Simulation summary

We ran r2SCAN on the Mo₁₂NiSi₃(212) surface (Pmmm) (remark: on (212), next to Mo and Ni) and found that its energy of NH3's fragments side by side in r2SCAN is -2.21 eV.